Formula & Symmetry & System & Method & Remark & Result \\
\hline
Ta$_{3}$Ca$_{2}$RbO$_{10}$ & P4/mmm, No. 123 & positive charge carriers (holes) & r²SCAN + SOC & - & Seebeck coefficient at 300 K (doping 1e+18 per cm³) 752 μV/K; Seebeck coefficient at 300 K (doping 1e+19 per cm³) 554 μV/K; Seebeck coefficient at 300 K (doping 1e+20 per cm³) 356 μV/K; Seebeck coefficient at 300 K (doping 1e+21 per cm³) 154 μV/K \\
CaAl2SiO6 & Cc & electrons & HSE06 + SOC & - & Seebeck coefficient at 300 K (doping 1e+18 per cm³) -385 μV/K; Seebeck coefficient at 300 K (doping 1e+19 per cm³) -196 μV/K; Seebeck coefficient at 300 K (doping 1e+20 per cm³) -60 μV/K \\
CaGaTaO5 & C2/c & electrons & HSE06 + SOC & - & Seebeck coefficient at 300 K (doping 1e+18 per cm³) -482 μV/K; Seebeck coefficient at 300 K (doping 1e+19 per cm³) -288 μV/K; Seebeck coefficient at 300 K (doping 1e+20 per cm³) -121 μV/K; Seebeck coefficient at 300 K (doping 1e+21 per cm³) -57 μV/K \\
InZn$_{4}$As$_{3}$ & R$\bar{3}$m, No. 166 & positive charge carriers (holes) & r²SCAN + SOC & The undoped crystal's own electrons and holes change the coefficient by 10 μV/K or more up to 10²¹ per cm³ at 300 K, up to 10²¹ at 600 K and up to 10²¹ at 900 K, and the second set's often at heavier doping and lower temperature too. Those values, of which some even have their sign reversed, hang on the overlap, and on giving electrons and holes the same relaxation time. r2SCAN can close a real gap. HSE06 gives these bands no gap & Seebeck coefficient at 300 K (doping 1e+18 per cm³) -6 μV/K; Seebeck coefficient at 300 K (doping 1e+19 per cm³) -6 μV/K; Seebeck coefficient at 300 K (doping 1e+20 per cm³) -5 μV/K \\